Simulation summary

r2SCAN gives Ti$_4$SnC$_3$ (space group R$\bar{3}$m, No. 166) a net magnetic moment μ of 0.0 μB/atom.

PBEsol predicts that BaIr2Al9 (space group P6/mmm) has a ρ(300 K) of 23 micro-ohm cm.

PBE predicts that AgCu$_3$V$_4$O$_{12}$ (space group Im$\bar{3}$, No. 204) has a net magnetic moment μ of 0.0 μB/atom.

r2SCAN+U predicts that La$_2$NiCrO$_6$ (space group P$\bar{1}$, No. 2) has a theoretical direct band gap of 0.73 eV.